crystal & symmetry & functional & calculated band-gap energy [eV] \\
\hline
monoclinic Co$_{3}$Ag$_{2}$F$_{8}$ & No. 12 & HSE06 & 3.18 \\